According to PBEsol, RbAsBr4 (C2) has a mean first-shell distance ⟨R⟩ for the Br site of 2.505 Å.